Simulation summary

formula, symmetry, case, method, remark, result
Ti5Nb2Au, "I4/mmm, #139", -, DFT (r2SCAN), -, E_form -0.10 eV/atom
Ta3VW4, "P4/mmm, #123", -, DFT (r2SCAN), "metallic, and in good metals electrons carry most of the heat", "κ_e (Wiedemann–Franz, 300 K) 86 W/(m K); K/μ 3.89; speed of sound (longitudinal) 4.50 km/s; transverse speed of sound 1.97 km/s; average elastic wave velocity v_m 2.22 km/s; Debye temperature 261 K; minimum lattice thermal conductivity 0.73 W/(m K)"
CsFeGaF6, "P312, #149", "(11-20)-oriented surface, slab thickness = 10.8 Å", DFT-LDA, -, theoretical E_g 0.00 eV
Ca3Mg2In3, Immm, -, DFT (r2SCAN), -, incompressibility 37 GPa